DFT results

* Sc3GaTi2O10 (P2_1): r²SCAN+U volume of the conventional unit cell (Z = 2) 346.6 Å³
* NiTa2O6 (Pbcn): r²SCAN+U volume of the conventional unit cell 403.6 Å³, number of formula units Z 4
* BeCd2Te3 (Cmc2_1): HSE06 volume of the conventional unit cell (24 atoms) 726.1 Å³
* Ge3Si11 (R3m): Tersoff (force field) volume of the conventional unit cell (hexagonal axes, 42 atoms) 863.3 Å³
* Li2NbTaO6 (R3): MACE-MPA-0+D3(BJ) (machine-learned potential) volume of the conventional unit cell (hexagonal axes) 337.1 Å³, number of formula units Z 3, volume per atom 11.24 Å³
* BiSbSe3 (R3m): PBEsol volume of the conventional unit cell (hexagonal axes) 384.7 Å³, number of atoms in the cell 15
* P4Se3 (R3m): r²SCAN+rVV10 volume of the conventional unit cell (hexagonal axes) 553.1 Å³, number of formula units Z 3
* In6AsSb5 (P3m1): SevenNet-0 (machine-learned potential) volume of the conventional unit cell (12 atoms) 424.2 Å³
* ZnCd2F2Br4 (Immm): PBEsol+U volume of the conventional unit cell (Z = 2) 482.6 Å³
* SbB5P6 (Amm2): GFN1-xTB (tight binding) volume of the conventional unit cell (Z = 2) 409.3 Å³
* LiMnO(AsO4) (P-1): r²SCAN+U+rVV10 volume of the conventional unit cell 163.0 Å³, number of atoms in the cell 16
* Tl2Co4O7 (Imm2): r²SCAN+U volume of the conventional unit cell 352.8 Å³, number of formula units Z 2
* Ti5MnRh4 (P4/mmm): PET-OMat-S (machine-learned potential) volume of the conventional unit cell (10 atoms) 145.9 Å³, volume per atom 14.59 Å³
* NaCl-type NaBr: PBE volume of the conventional unit cell (Z = 4) 220.6 Å³
* MgScTa (I4mm): r2SCAN volume of the conventional unit cell (6 atoms) 125.3 Å³, volume per atom 20.88 Å³
* BN (F-43m): r2SCAN volume of the conventional unit cell (8 atoms) 47.17 Å³, volume per atom 5.896 Å³
* InS (C2/m): PBE+D3(BJ) volume of the conventional unit cell 184.1 Å³, number of formula units Z 4
* B2CSe (I-42d): r2SCAN volume of the conventional unit cell (Z = 4) 157.7 Å³, volume per atom 9.858 Å³
* Ag7AuGa2Sb (Cm): r2SCAN volume of the conventional unit cell (Z = 2) 392.8 Å³
* SiGe15 (P3m1): GFN1-xTB (tight binding) volume of the conventional unit cell 387.5 Å³, number of formula units Z 1
* Ni7GeO12 (C2): r²SCAN+U volume of the conventional unit cell (Z = 2) 400.8 Å³
* MgMnCl4 (Fdd2): r²SCAN+U volume of the conventional unit cell 1066 Å³, number of formula units Z 8
* Be5Ge2N6 (P2_12_12): HSE06 volume of the conventional unit cell 423.3 Å³, number of formula units Z 4, volume per atom 8.140 Å³
* HfZrAsN (R3m): PET-OMAD-S (machine-learned potential) volume of the conventional unit cell (hexagonal axes) 182.9 Å³, number of formula units Z 3
* NaCdF3 (Pm-3m): HSE06 volume of the conventional unit cell 84.71 Å³, number of formula units Z 1, volume per atom 16.94 Å³
* In4N2PAs (I-4): HSEsol volume of the conventional unit cell (16 atoms) 318.2 Å³
* HfV2Si3 (Cmmm): PBEsol volume of the conventional unit cell 168.7 Å³, number of atoms in the cell 12, volume per atom 14.06 Å³
* AuInO2 (R-3m): r2SCAN volume of the conventional unit cell (hexagonal axes, Z = 3) 177.8 Å³, volume per atom 14.82 Å³
* TaGe (P6_3/mmc): r2SCAN volume of the conventional unit cell (4 atoms) 87.17 Å³
* NaSnP (P6_3mc): LDA volume of the conventional unit cell (6 atoms) 144.5 Å³
* CsCaZnF6 (C2/m): r2SCAN volume of the conventional unit cell 591.8 Å³, number of atoms in the cell 36, volume per atom 16.44 Å³
* MgZn2CdS2Se2 (Pm): r2SCAN volume of the conventional unit cell 186.8 Å³, number of formula units Z 1